Calculated properties

- tetragonal SnMgNa2S4 in I-42m: HSE06 hybrid DFT average electron effective mass 0.29 m₀
- beta-trilithium tantalate in C2/c, -2% axial strain in the [100] direction: DFT (PBEsol) (remark: doubtful) average electron effective mass 1.55 m₀
- tetragonal AlZn2AuTe4 in I-42m: DFT (PBEsol) average electron effective mass 0.06 m₀
- cubic YKRb2F6 in Fm-3m: r2SCAN meta-GGA average electron effective mass 0.54 m₀